First-principles data

## CoTi₃ (Pnma)
r2SCAN results
distance to the convex hull: 96 meV atom⁻¹
E_coh per atom: 4.80 eV atom⁻¹
Fermi-level density of states: 1.02 per eV per atom
bare Sommerfeld coefficient: 9.60 mJ/(mol K²)
ρ: 5.46 g/cm³

## cobalt distannide (CoSn2) (I4/mcm), under biaxial strain of +0.8% in the (100) plane
PBEsol+DMFT results
γ: 4.935 mJ/(mol K²)

## B₂GaRu₂ (I4/mmm)
r2SCAN results
distance to the convex hull: 70 meV atom⁻¹
E_coh per atom: 5.87 eV atom⁻¹
Fermi-level density of states: 0.38 per eV per atom
bare Sommerfeld coefficient: 4.50 mJ/(mol K²)
ρ: 9.04 g/cm³

## CoMnRuSb (F-43m)
r2SCAN results
distance to the convex hull: 43 meV atom⁻¹
E_coh per atom: 4.38 eV atom⁻¹
Fermi-level density of states: 0.32 per eV per atom
bare Sommerfeld coefficient: 2.96 mJ/(mol K²)
ρ: 9.79 g/cm³
SOC-corrected formation energy: -0.172 eV atom⁻¹

## half-Heusler CuMgSn
r2SCAN results
C_V at 50 K: 22.2 J/(mol K)
C_V at 100 K: 49.2 J/(mol K)
C_V at 200 K: 66.6 J/(mol K)
C_V at 298 K: 70.8 J/(mol K)
C_V at 600 K: 73.8 J/(mol K)
C_V at 1000 K: 74.4 J/(mol K)

## Ca₃InO (P6₃/mmc)
r2SCAN results
distance to the convex hull: 22 meV atom⁻¹
E_coh per atom: 3.85 eV atom⁻¹
Fermi-level density of states: 0.35 per eV per atom
bare Sommerfeld coefficient: 4.15 mJ/(mol K²)
ρ: 3.49 g/cm³

## LBO (lithium triborate) (LiB3O5)
r2SCAN results
phonon entropy S_ph(50 K): 3.6 J/(mol K)
phonon entropy S_ph(100 K): 18.0 J/(mol K)
phonon entropy S_ph(200 K): 55.8 J/(mol K)
phonon entropy S_ph(298 K): 94.5 J/(mol K)
phonon entropy S_ph(600 K): 198.0 J/(mol K)
phonon entropy S_ph(1000 K): 296.1 J/(mol K)
measured: standard entropy 96.2 J/(mol K) (orthorhombic, 298 K)

## CaSi (Pnma)
r2SCAN results
distance to the convex hull: 10 meV atom⁻¹
E_coh per atom: 3.97 eV atom⁻¹
Fermi-level density of states: 0.33 per eV per atom
bare Sommerfeld coefficient: 1.54 mJ/(mol K²)
ρ: 2.39 g/cm³
measured: CaSi (phase not stated): density 2.39 g/cm³ (orthorhombic)

## RhGaAl (I4mm)
r2SCAN results
distance to the convex hull: 87 meV atom⁻¹
E_coh per atom: 4.65 eV atom⁻¹
Fermi-level density of states: 0.28 per eV per atom
bare Sommerfeld coefficient: 1.98 mJ/(mol K²)
ρ: 7.90 g/cm³

## CoSi₂U (Cmcm)
r2SCAN results
distance to the convex hull: 0.0 meV atom⁻¹
E_coh per atom: 5.46 eV atom⁻¹
Fermi-level density of states: 0.60 per eV per atom
bare Sommerfeld coefficient: 5.68 mJ/(mol K²)
ρ: 9.14 g/cm³
SOC-corrected formation energy: -0.591 eV atom⁻¹

## Bi₂LaRh₃ (P2₁/m)
r2SCAN results
distance to the convex hull: 68 meV atom⁻¹
E_coh per atom: 4.59 eV atom⁻¹
Fermi-level density of states: 0.58 per eV per atom
bare Sommerfeld coefficient: 8.16 mJ/(mol K²)
ρ: 10.93 g/cm³
SOC-corrected formation energy: -0.402 eV atom⁻¹

## anti-K2NiF4-type Ca₄OSb₂
r2SCAN+rVV10 results
phonon entropy S_ph(50 K): 24.5 J/(mol K)
phonon entropy S_ph(100 K): 80.5 J/(mol K)
phonon entropy S_ph(200 K): 172.2 J/(mol K)
phonon entropy S_ph(298 K): 234.5 J/(mol K)
phonon entropy S_ph(600 K): 352.1 J/(mol K)
phonon entropy S_ph(1000 K): 440.3 J/(mol K)

## CSi₇ (I-42m)
PET-OMAD-S (machine-learned potential) results
softest optical mode frequency at q = 0 (negative if unstable): 155.7 1/cm
α_V/3 (300 K): 1.787 ×10⁻⁶ K⁻¹
mode-averaged Grüneisen parameter at T = 300 K: 0.318
isobaric heat capacity at 300 K: 151.36 J/(mol K)
298.15 K entropy: 141.28 J/(mol K)

## y-yttrium pyrosilicate (Y2Si2O7)
r2SCAN results
C_V at 50 K: 22 J/(mol K)
C_V at 100 K: 74 J/(mol K)
C_V at 200 K: 146 J/(mol K)
C_V at 298 K: 188 J/(mol K)
C_V at 600 K: 242 J/(mol K)
C_V at 1000 K: 262 J/(mol K)

## AlTa (P2₁/m)
r2SCAN results
distance to the convex hull: 53 meV atom⁻¹
E_coh per atom: 6.05 eV atom⁻¹
Fermi-level density of states: 0.46 per eV per atom
bare Sommerfeld coefficient: 2.18 mJ/(mol K²)
ρ: 10.42 g/cm³
SOC-corrected formation energy: -0.280 eV atom⁻¹
measured: AlTa (phase not stated): formation enthalpy -19.2 kcal/mol (298 K)

## Ba₆InMg₂ (Fmmm)
r2SCAN results
distance to the convex hull: 15 meV atom⁻¹
E_coh per atom: 2.18 eV atom⁻¹
Fermi-level density of states: 0.88 per eV per atom
bare Sommerfeld coefficient: 18.72 mJ/(mol K²)
ρ: 3.67 g/cm³